Ba2CaMoO6 [C2/m] | r2SCAN | occupation n_5p per Ba atom 5.9 | normalized first moment of the occupied Ba 5p projected density of states about the VBM -10.63 eV | occupation n_4d per Mo atom 3.3 | normalized first moment of the occupied Mo 4d projected density of states about the VBM -3.81 eV | occupation n_2p per O atom 5.1 | normalized first moment of the occupied O 2p projected density of states about the VBM -1.69 eV
F6 Na2 Rh1 [P-31m], neutral interstitial hydrogen, 27-atom cell, from the pure elements | r2SCAN (remark: doubtful) | formation energy E<sub>f</sub> -1.13 eV